DFT results

Q: What does r2SCAN+rVV10 give for RbCuSe4 (P212121)?
A: The volume of the unit cell is 636.2 Å³ and the number of atoms in the cell is 24.

Q: What does r2SCAN meta-GGA give for C15 PrPt2?
A: The volume of the unit cell (24 atoms) is 471.8 Å³ and the volume per atom is 19.66 Å³.

Q: What does rev-vdW-DF2 give for Nb2MoTe6 (C2/m)?
A: The volume of the unit cell (Z = 2) is 476.6 Å³.

Task: estimate the r2SCAN meta-GGA result for YMo2N5 (P-1).
Answer: volume of the unit cell 368.6 Å³ and number of formula units Z 4

Task: estimate the OFR2 result for Ti4CrMoNi2 (P4/mmm).
Answer: volume of the unit cell 111.0 Å³, number of formula units Z 1 and volume per atom 13.87 Å³

Task: estimate the RPBE result for Na2SO4-V.
Answer: volume of the unit cell 789.6 Å³, number of formula units Z 8 and volume per atom 14.10 Å³

Task: estimate the r2SCAN meta-GGA result for V2Ni9Rh (P4/mmm).
Answer: volume of the unit cell 132.6 Å³ and number of atoms in the cell 12

Q: What does DFT (PBEsol) give for TlAu3O2 (P-3m1)?
A: The volume of the unit cell is 117.4 Å³ and the number of atoms in the cell is 6.

Q: What does PET-OMat-S (machine-learned potential) give for double perovskite Ba2CaIrO6 (remark: not the ground state)?
A: The volume of the unit cell is 605.7 Å³ and the number of formula units Z is 4.

Q: What does HSE06 hybrid DFT give for Ba2CrSbO6 (Fm-3m)?
A: The volume of the unit cell is 519.3 Å³, the number of atoms in the cell is 40 and the volume per atom is 12.98 Å³.

Q: What does EAM (force field) give for Co2Al3 (I4/mmm) (remark: doubtful: it relaxed to a cell whose proportions differ from the given one's by over 8%)?
A: The volume of the unit cell (Z = 2) is 119.5 Å³.

Task: estimate the non-SCC DFTB (tight binding) result for β-cristobalite SiO2 (I-42d).
Answer: volume of the unit cell (12 atoms) 169.0 Å³ and volume per atom 14.08 Å³

Q: What does r2SCAN meta-GGA give for GdNiCuSi2 (I-4m2)?
A: The volume of the unit cell (10 atoms) is 153.6 Å³ and the volume per atom is 15.36 Å³.

Task: estimate the r2SCAN meta-GGA result for ThHf2N3 (P-3m1).
Answer: volume of the unit cell 79.44 Å³ and number of atoms in the cell 6

Task: estimate the DFT (PBEsol) result for delafossite AgCrO2 (R-3m).
Answer: volume of the unit cell (hexagonal axes, Z = 3) 146.4 Å³

Task: estimate the r2SCAN meta-GGA result for AgH3C5O3S (P-1).
Answer: volume of the unit cell (Z = 2) 287.6 Å³

Task: estimate the SOGGA result for Ti5As3 (P63/mcm).
Answer: volume of the unit cell 244.5 Å³, number of formula units Z 2 and volume per atom 15.28 Å³

Task: estimate the r2SCAN meta-GGA result for TaGaAl2 (I4/mmm).
Answer: volume of the unit cell (Z = 2) 125.0 Å³

Q: What does DFT (PBEsol) give for Fe2CoPd (P4/mmm)?
A: The volume of the unit cell is 48.45 Å³ and the number of atoms in the cell is 4.

Task: estimate the r2SCAN meta-GGA result for Y8IrZn2 (C2/m).
Answer: volume of the unit cell (Z = 2) 586.4 Å³

Task: estimate the DFT (PBE) result for Mn3NiSi2 (Pmc21).
Answer: volume of the unit cell 138.5 Å³ and number of formula units Z 2

Q: What does r2SCAN meta-GGA give for TaNbAs2O10 (Pm)?
A: The volume of the unit cell is 174.5 Å³ and the number of formula units Z is 1.

Task: estimate the DFT (PBE) result for Pb2NbO2(SeO3)2Cl (P21).
Answer: volume of the unit cell (28 atoms) 496.7 Å³

Q: What does SevenNet-0 (machine-learned potential) give for HfTi3N4 (Cmmm)?
A: The volume of the unit cell is 162.8 Å³ and the number of formula units Z is 2.

Q: What does r2SCAN meta-GGA give for KGaP2O7 (P21/c)?
A: The volume of the unit cell (44 atoms) is 565.8 Å³.

Task: estimate the r2SCAN meta-GGA result for Sc5Ni4Ga (P4/mmm).
Answer: volume of the unit cell (10 atoms) 162.0 Å³

Task: estimate the r2SCAN meta-GGA result for BeZn2SiAsPSe2 (Pmm2).
Answer: volume of the unit cell (Z = 1) 160.0 Å³

Task: estimate the HSE06+D3 result for Sc4Se3SCl4 (Fmm2).
Answer: volume of the unit cell 1196 Å³ and number of atoms in the cell 48

Task: estimate the BEEF-vdW result for ilmenite NaBiO3 (R-3).
Answer: volume of the unit cell (hexagonal axes, Z = 6) 456.9 Å³

Q: What does r2SCAN meta-GGA give for YHfCu2In (P42/mnm)?
A: The volume of the unit cell (20 atoms) is 381.0 Å³.

Q: What does PET-MAD-S 1.6 (machine-learned potential) give for WGe2 (I4/mmm)?
A: The volume of the unit cell (Z = 2) is 90.12 Å³ and the volume per atom is 15.02 Å³.

Q: What does r2SCAN meta-GGA give for zincblende SnGe?
A: The volume of the unit cell is 230.6 Å³ and the number of formula units Z is 4.